crystal, symmetry, case, functional, remark, result, experiment
K4CdAs2, R-3m, -, HSE06+SOC, -, "S (undoped, τ ∝ 1/DOS, 900 K) -657 μV K⁻¹", -
Ca12Cu6Al, Im-3, -, r²SCAN, -, reflectivity (450 nm) 52 %; reflectivity (550 nm) 68 %; reflectivity (633 nm) 64 %; reflectivity (650 nm) 63 %, -
Hf4Co2IrCu, R-3m, -, r²SCAN, -, number of electrons in occupied 3d states per Cu atom 9.6; normalized first moment of the occupied Cu 3d projected density of states about E_F -3.57 eV, -
AgCu3Al3, R3m, -, r²SCAN, -, density of electronic states g(E) within roughly 0.2 eV on either side of the Fermi level 0.269 states/eV per atom, -
MgHfCoRh, P4mm, -, r²SCAN+SOC, -, Co orbital moment for magnetization along the c axis 0.044 Bohr magnetons; Rh orbital moment for magnetization along the c axis 0.000 Bohr magnetons; μ_orb of Co (spins ∥ a) 0.039 Bohr magnetons, -
LiCuSbO4, Imma, -, r²SCAN shifted to the HSE06 gap, -, static index of refraction (electronic only) 1.88; ion-clamped dielectric constant 3.55; n(589 nm) 1.93; long-wavelength birefringence 0.075; birefringence Δn at 589 nm 0.081; V_d 23, -
Cs3KW2S8, P-3m1, -, r²SCAN+rVV10, -, m*_DOS (electrons) 3.6 mₑ; effective DOS N_c (T = 300 K) 1.7e+20 cm^-3; energy separation to the next conduction band 0.12 eV; hole effective mass m_p* 2.7 mₑ; hole density-of-states effective mass 10 mₑ; VB effective density of states at 300 K 8.3e+20 cm^-3, -
Mg2SnS4, Pnma, -, r²SCAN, -, phonon cut-off frequency ν_max 421 cm⁻¹; highest longitudinal-optic mode frequency at the Brillouin zone centre 421 cm⁻¹; average phonon frequency 218 cm⁻¹; first-moment Debye temperature 419 K; largest phonon band gap 16 cm⁻¹; vibrational energy at 0 K 40.6 meV per atom, -
ZrBi, P213, -, PET-OMAD-S (machine-learned potential), -, bulk modulus 92 GPa, -
TiTaO4, P-421m, -, r²SCAN+U, -, mean atomic volume 11.4 Å3/atom, -
Ag, C2/m, spin polarisation off, r²SCAN+rVV10, -, volumetric mass density 9.65 g/cm³; atomisation energy per atom 3.09 eV/atom; density of states at the Fermi level 0.292 per eV per atom, "Ag (Fm-3m): density = 10.5 g/cm³ (bulk), cohesive energy = 2.95 eV per atom (0 K)"
Rb2Pa(BO3)2, R-3m, -, r²SCAN, -, energy above hull (E_hull) 15 meV per atom; atomisation energy per atom 6.21 eV/atom; volumetric mass density 5.13 g/cm³; formation energy per atom including spin-orbit coupling -2.818 eV/atom, -
Ba2RuO2Se2, C2/m, T = 600 K, r²SCAN, -, "κ_L,a 2.6 W/(m·K); lattice thermal conductivity along the b axis 2.8 W/(m·K); κ_ph ∥ c 1.5 W/(m·K)", -
Nb3Te0.75Sb0.25, Pm-3n, disordered solid solution, r²SCAN, -, average first-neighbour Nb–Te interatomic distance 2.95 angstrom; average first-neighbour Nb–Sb interatomic distance 2.95 angstrom, -
Pt2CuGa3, R-3c, -, r²SCAN, -, interband ε_2 at 3 eV 11; interband ε_2 at 5 eV 8.1, -
BaMgZnS3, Cmcm, -, r²SCAN, -, number of electrons in occupied 5p states per Ba atom 6.0; occupied Ba 5p band center relative to the valence band maximum -12.22 eV; number of electrons in occupied 3d states per Zn atom 10; occupied Zn 3d band center relative to the valence band maximum -6.24 eV; number of electrons in occupied 3p states per S atom 5.4; occupied S 3p band center relative to the valence band maximum -1.86 eV, -
La4C2Cl5, Immm, -, r²SCAN+rVV10, -, nearest-neighbour spacing d(C–C) 1.42 angstrom; d_NN(La–C) 2.30 angstrom; d_NN(La–Cl) 2.95 angstrom, -
LiBeN, P21/c, Si incorporated on the N sublattice (SiN), r²SCAN with HSE06 band edges, -, full width at half maximum of the emission band at 300 K for hole capture at charge -1 0.57 eV, -
Fe7Ni, Pmmm, -, GGA-PBEsol, -, mean atomic volume 11.0 Å3/atom, -
BaIn2Te4, Cccm, -, r²SCAN+rVV10, -, phonon cut-off frequency ν_max 196 cm⁻¹; average phonon frequency 98 cm⁻¹; first-moment Debye temperature 187 K; largest phonon band gap 0 cm⁻¹; vibrational energy at 0 K 18.2 meV per atom; gravimetric heat capacity at constant volume (298 K) 0.194 kJ/(kg K), -
Y4Bi3, I-43d, -, r²SCAN+rVV10, -, magnetisation μ_0M 0.17 T; spin polarization at the Fermi level 31 %, -
amorphous Al2O3, -, "interstitial H, mean over sites", HSE, this method failed its lab check; a learned potential made the glass, donor level (0/1+) above E_v 5.50 eV; donor level (0/1+) below E_c -0.04 eV; acceptor level (1-/0) above E_v 2.25 eV; acceptor level (1-/0) below E_c 3.21 eV; transition level (1-/1+) above E_v 3.88 eV; transition level (1-/1+) below E_c 1.59 eV, -
CsK2BiI6, R3, -, r²SCAN+rVV10, -, mean atomic volume 49.5 Å3/atom, -
Cd2Si2AsP3, C2, O incorporated on the As sublattice (OAs), r²SCAN with HSE06 band edges, further charges may be stable, "zero-phonon line for hole capture in charge state -1 1.52 eV; d_FC (hole capture, initial charge state -1) 0.82 eV; average phonon energy for hole capture in charge state -1 24 meV; lower bound on the Huang–Rhys factor S for hole capture in charge state -1 34.0; classical hole capture barrier (q = -1) 0.15 eV; luminescence band maximum for radiative capture of a hole by the defect with charge -1 0.69 eV", -
CaHf4Se8, R-3m, -, r²SCAN+rVV10, -, real part of the dielectric function at 633 nm 9.0; imaginary part of the relative permittivity at 633 nm 0.49, -
La2Pt4SnSb3, P-4m2, 121Sb Mössbauer parameters, r²SCAN, -, average Mössbauer isomer shift (IS) referenced to InSb 1.52 mm/s, -
hexagonal La2O3, -, La self-interstitial (La(i)), r²SCAN with HSE06 band edges, further charges may be stable, number of unpaired electrons (q = +4) 1; number of unpaired electrons (q = +3) 0.00; number of unpaired electrons (q = +2) 1; number of unpaired electrons (q = +1) 2, -
Rh6SnSb, Fm-3m, -, PBEsol+SOC, -, (1/ρ)(dρ/dT) at 300 K 0.36 % per K; ρ(77 K) 5.1 uOhm cm; lowest 8 nm nanowire resistivity among the three axes at 300 K 50 uOhm cm; electronic mean free path λ at T = 300 K weighted by contribution to the current 4.2 nm; Drude relaxation time at 300 K 10 fs; Wiedemann–Franz electronic thermal conductivity at 300 K 22 W/(m·K), -
Tl2Mg12Zn12Te13Se13, P1, -, HSEsol, -, net magnetic moment μ 0.00 μB/atom, -
InAlAs2, R3m, holes, HSE06+SOC, -, "max. power factor/τ (Seebeck magnitude ≥ 100 μV/K, T = 300 K) 4.5 ×10¹⁰ W/(m K² s); max. power factor/τ (Seebeck magnitude ≥ 100 μV/K, T = 600 K) 20 ×10¹⁰ W/(m K² s)", -
InBiS2, R-3m, (0001) plane strained biaxially by +0.8%, GGA-PBEsol, -, density of electronic states g(E) within roughly 0.2 eV on either side of the Fermi level 0.142 states/eV per atom; elastic strain energy 0.896 meV per atom; average of the two in-plane principal stresses (tension taken as positive) 0.903 GPa, -
Cd2TeSe, R3m, -, "r²SCAN+D3, from the elastic constants", -, v_L (polycrystal) 3.40 km/s; shear-wave speed in the polycrystal 1.58 km/s; Debye temperature θ_D calculated from elastic constants 166 K, -